Simulation summary

PBE+D3(BJ) run on tungsten molybdenum sulfide (WMoS₄) [P-6m2] finished: volume of the unit cell = 104.0 Å³, number of formula units Z = 1, volume per atom = 17.34 Å³
r2SCAN run on GeSi7 [R-3m] finished: volume of the unit cell (hexagonal axes) = 980.3 Å³, number of formula units Z = 6
r2SCAN+U run on LiTiO(PO4) [Pnma] finished: cell volume = 341.4 Å³, number of atoms in the cell = 32, volume per atom = 10.67 Å³
r2SCAN run on PdTaBO6 [P21/c] finished: unit-cell volume = 389.5 Å³, number of formula units Z = 4
r2SCAN run on NaCuBrI [P3m1] finished: unit cell volume = 123.7 Å³, number of formula units Z = 1
r2SCAN run on SmI₃O₉ [P2₁/c] finished: unit cell volume = 824.2 Å³, number of formula units Z = 4, volume per atom = 15.85 Å³
PBEsol run on RuIr₄Ni intermetallic [Amm2] finished: conventional cell volume = 161.7 Å³, number of formula units Z = 2
mBEEF run on Si2N2O [Cmc21] finished: volume of the unit cell (Z = 4) = 236.5 Å³
HSE06+D3 run on MgPtO₄H₂ [Pm] finished: unit cell volume (8 atoms) = 65.92 Å³
HSE03 run on silver nickel aluminum oxide (AgNi₂AlO₄) [I-42m] finished: unit cell volume (Z = 2) = 190.1 Å³, volume per atom = 11.88 Å³
MACE-MPA-0 (machine-learned potential) run on NiSrSeO₆ [P312] finished: unit cell volume = 114.7 Å³, number of formula units Z = 1, volume per atom = 12.75 Å³
PBE run on Al₄B₄Sb₅As₃ [P3m1] finished: conventional cell volume (Z = 1) = 349.3 Å³, volume per atom = 21.83 Å³
PBE run on berlinite AlPO4 [P3121] finished: unit cell volume = 247.4 Å³, number of atoms in the cell = 18
revTPSS run on BeBaAsH [P3m1] finished: unit cell volume = 72.92 Å³, number of formula units Z = 1, volume per atom = 18.23 Å³
r2SCAN run on hafnium carbide (Hf₃C₂) [P-3m1] finished: unit cell volume = 74.34 Å³, number of atoms in the cell = 5
PBEsol run on ThCr2Si2-type Co₂SrSi₂ [I4/mmm] finished: cell volume = 159.1 Å³, number of atoms in the cell = 10, volume per atom = 15.91 Å³
r2SCAN run on AgAu2Sc2InO6 [C2/m] finished: volume of the unit cell = 1015 Å³, number of atoms in the cell = 72
r2SCAN-L run on niobium nitride (NbN) [Fm-3m] finished: cell volume = 86.32 Å³, number of formula units Z = 4
r2SCAN run on PtCu₂Al intermetallic [P4/mmm] finished: unit-cell volume (Z = 1) = 52.04 Å³
PBEsol run on platinum germanide (PtGe) [P6₃/mmc] finished: cell volume V (4 atoms) = 67.73 Å³, volume per atom = 16.93 Å³
PBEsol run on Sn3Si6C [Cm] finished: conventional cell volume (Z = 2) = 433.4 Å³, volume per atom = 21.67 Å³
PET-OMAD-S (machine-learned potential) run on Al₄PAs₂Sb [Cm] finished: cell volume V = 378.4 Å³, number of formula units Z = 2
r2SCAN run on molybdenum tungsten iridium germanide (MoWIr₆Ge₈) [R3] finished: unit cell volume (hexagonal axes, 48 atoms) = 743.0 Å³, volume per atom = 15.48 Å³
r2SCAN run on Sc₄ZrIr₅ intermetallic [P4/mmm] finished: volume of the conventional unit cell = 168.5 Å³, number of atoms in the cell = 10, volume per atom = 16.85 Å³